DFT results

Crystal, Symmetry, System, Method, Remark, Effective mass of electrons [m0]
Ba2NiF6, #164, -, r2SCAN+U, -, 29.00
tetragonal calcium titanate, #140, +0.75% uniaxial strain parallel to [110], HSE06, doubtful, 0.77
Rb3LaTb2Se6, #12, -, r2SCAN+rVV10, -, 0.57
Hf2N2Se, P63/mmc, +1.6% biaxial strain in the (0001) plane, r2SCAN, -, 0.44
K6H4S, Cmcm, -, r2SCAN+rVV10, -, 1.50
C24H28LiN8PrS4, #82, -, r2SCAN+rVV10, -, 4.40
Al4PN3, #221, -, LDA, -, 0.26
BaLa2S4, #62, -, r2SCAN+rVV10, -, 0.70
KNaGdNbO5, P4/nmm, -, r2SCAN, -, 0.87
SrGaSiH, #156, under biaxial strain of +2.4% in the (10-10) plane, MS2, -, 0.27
Cs5AcO4, #12, -, r2SCAN+rVV10, -, 0.45
RbMgInBr6, #163, -, r2SCAN+rVV10, -, 0.86
Cs7SbH2Br2, Imm2, -, r2SCAN+rVV10, -, 0.46
Li3TaSe3S, #8, -, r2SCAN, -, 1.39
Sc(NH3)2Cl3, P-1, -, r2SCAN+rVV10, -, 5.30
CsBiO3, R-3, -, r2SCAN, -, 0.53
K2HoScTe4, #10, -, r2SCAN+rVV10, -, 0.68
Li4V(BO3)2, Pnnm, -, r2SCAN+U, -, 0.63
Sr2UMoO6, #14, -, r2SCAN+U, -, 2.80
YGaOSe2, P4/nmm, -, LDA, -, 0.61
ordered Cs0.25Rb0.75I, #221, -, r2SCAN+rVV10, -, 0.35
Ti3O5F, #2, -, r2SCAN+U, -, 2.90
Zn3Se2S, #6, -, mBJ, -, 0.22
KCaAsO4, Cmcm, -, r2SCAN, -, 0.49
Pd(AsF6)2, #2, -, r2SCAN+rVV10, -, 25.00
RaPb3Br8, #221, -, r2SCAN+rVV10, -, 0.40
LuRu3O9, #11, -, r2SCAN, -, 1.60
K2YInCl6, #146, -, r2SCAN+rVV10, -, 2.10
beta-RbCuC2, -, -, r2SCAN, -, 0.53
ScHfTaO6, #102, -, PBEsol, doubtful, 1.43
Na2CuMnO4, #10, -, r2SCAN+U, -, 2.60
ordered ZnTe0.25Se0.75, #107, -, r2SCAN+rVV10+SOC, -, 0.32